Calculated properties

formula, space group, system, theory, result
HfZrTiS6, Cm, "2D form, 2-layer-thick film", optB88-vdW, surface ionisation energy 6.54 eV
AgScCr2O8(100) surface, I-4m2, "outermost layer O, subsurface O and AgScCr2O4, from the bulk band edges", r2SCAN meta-GGA, surface ionisation energy 6.59 eV
SnO2, -, 2D form, optB88-vdW, ionisation energy 8.87 eV
Mg2NiTa2O8(100) surface, C2/c, "outermost layer a half layer of Ni, subsurface O, from the bulk band edges", r2SCAN+U, surface ionisation energy 6.16 eV